Calculated properties

## Ag3RhF8 (space group C222)
DFT-r2SCAN results
Pugh ratio (K/G): 3.51
longitudinal wave speed cL: 3.00 km s⁻¹
shear sound velocity: 1.36 km s⁻¹
Debye-averaged speed of sound: 1.54 km s⁻¹
Debye temperature: 179 K
κL,min: 0.49 W/m-K

## YMgSn (space group I4/mmm)
DFT-r2SCAN results
remark: metallic, and in good metals electrons carry most of the heat
Pugh ratio (K/G): 1.44
longitudinal wave speed cL: 4.85 km s⁻¹
shear sound velocity: 2.91 km s⁻¹
Debye-averaged speed of sound: 3.22 km s⁻¹
Debye temperature: 325 K
κL,min: 0.68 W/m-K

## AlPd2Mg (space group P4/mmm)
DFT-r2SCAN results
remark: metallic, and in good metals electrons carry most of the heat
Pugh ratio (K/G): 2.84
longitudinal wave speed cL: 5.03 km s⁻¹
shear sound velocity: 2.46 km s⁻¹
Debye-averaged speed of sound: 2.76 km s⁻¹
Debye temperature: 334 K
κL,min: 0.91 W/m-K

## La4NSe2S (space group P2/m)
r2SCAN+rVV10 results
remark: metallic, and in good metals electrons carry most of the heat
Pugh ratio (K/G): 1.85
longitudinal wave speed cL: 4.85 km s⁻¹
shear sound velocity: 2.72 km s⁻¹
Debye-averaged speed of sound: 3.03 km s⁻¹
Debye temperature: 309 K
κL,min: 0.67 W/m-K

## Mg2CuSe3 (space group P63/mcm)
DFT-r2SCAN results
remark: metallic, and in good metals electrons carry most of the heat
Pugh ratio (K/G): 2.86
longitudinal wave speed cL: 4.48 km s⁻¹
shear sound velocity: 2.19 km s⁻¹
Debye-averaged speed of sound: 2.46 km s⁻¹
Debye temperature: 264 K
κL,min: 0.64 W/m-K

## TlBS2 (space group R-3m)
DFT-r2SCAN results
Pugh ratio (K/G): 1.88
longitudinal wave speed cL: 2.63 km s⁻¹
shear sound velocity: 1.47 km s⁻¹
Debye-averaged speed of sound: 1.63 km s⁻¹
Debye temperature: 175 K
κL,min: 0.40 W/m-K

## WTa3B4 (space group Amm2)
DFT-r2SCAN results
remark: metallic, and in good metals electrons carry most of the heat
Pugh ratio (K/G): 1.40
longitudinal wave speed cL: 6.50 km s⁻¹
shear sound velocity: 3.93 km s⁻¹
Debye-averaged speed of sound: 4.34 km s⁻¹
Debye temperature: 582 K
κL,min: 1.6 W/m-K

## Ni2ZnSbO6 (space group R3)
r2SCAN+U results
Pugh ratio (K/G): 2.67
longitudinal wave speed cL: 6.50 km s⁻¹
shear sound velocity: 3.25 km s⁻¹
Debye-averaged speed of sound: 3.65 km s⁻¹
Debye temperature: 498 K
κL,min: 1.5 W/m-K